Computed values

formula  symmetry  theory  remark  net magnetic moment μ [μ_B/atom]  experimental value
orthorhombic Sm2SiO4Te  Pbcm  r2SCAN  4f moments left out  0.00  -
rutile-type FeF2  -  PBE+U  -  0.00  FeF2 (amorphous): saturation moment per atom 1.3 μB (film, approximate; saturated at high field, below 21 K, magnetization)